Calculated properties

1. Chevrel-phase Mo$_{3}$S$_{4}$, Cr dopant on a Mo site, 1 in every 12 substituted: GFN1-xTB (tight binding) calculated gap between filled and empty levels 0.000 eV
2. Ni3Sn4 (space group C2/m): r2SCAN superconducting temperature at other mu star (0.10) 0.00 K, superconducting temperature at other mu star (0.16) 0.00 K